Simulation summary

| compound | symmetry | method | result |
|---|---|---|---|
| hexagonal Ni3CuFeY | P-6m2 | r2SCAN meta-GGA | average DOS within approximately ±0.4 eV of the Fermi level 0.639 states/eV per atom; degree of spin polarisation around EF -44.75 %; maximum atom-resolved spin moment 2.857 μ_B |
| TlBiSe2 | Fd-3m | r2SCAN+rVV10 | ΔHf -0.49 eV/atom |